We ran DFT (r2SCAN) on cubic Ru2VSb [Fm-3m, No. 225] and found that its net moment is 0.00 μB/formula unit. We ran r²SCAN+rVV10 on cubic Cu4Br3Cl [P-43m, No. 215] and found that its net moment is 0.00 μB/formula unit. When Bi2Co2O5 [Pnc2] is calculated with r²SCAN+U+rVV10, the net moment is 0.00 μB/formula unit. We ran DFT (r2SCAN) on orthorhombic Tl2SrNpF8 [Pmmm, No. 47] and found that its net moment is 3.0 μB/formula unit. We ran DFT (r2SCAN) on GaHfN2 [Cm] and found that its net moment is 0.00 μB/formula unit. When Ag3Si5As6 [I-43m] is calculated with r²SCAN+rVV10, the net moment is 0.00 μB/formula unit. We ran DFT (r2SCAN) on Fe3Al2 [Fdd2] and found that its net moment is 7.28 μB/formula unit. When tetragonal PdCuTi4 [P4/mmm, No. 123] is calculated with vdW-DF (remark: other calculations of this phase find no net moment), the net moment is 1.81 μB/formula unit. When AuFeFBr3 [P1] is calculated with HSE06+D3, the net moment is 0.00 μB/formula unit. We ran DFT (r2SCAN) on Al2GeO4 [Ama2] and found that its net moment is 0.00 μB/formula unit. We ran DFT (r2SCAN) on orthorhombic PaOCl2 [Pbam, No. 55] and found that its net moment is 0.00 μB/formula unit. When LaMnOTe2 [C2/m] is calculated with v2-sregTM, the net moment is 4.03 μB/formula unit. When perovskite LaNiO3 [R-3c, No. 167] is calculated with DFT (r2SCAN), the net moment is 1.0 μB/formula unit. When tetragonal NaMn2Ge2 [I4/mmm, No. 139] is calculated with DFT (r2SCAN), the net moment is 0.00 μB/formula unit. When CaHgO2 [P63/mmc] is calculated with r²SCAN+rVV10, the net moment is 0.00 μB/formula unit. We ran DFT (PBE) on tetragonal Al3FeCo2Ni2 [I4mm, No. 107] (remark: another spin order may be lower) and found that its net moment is 5.10 μB/formula unit.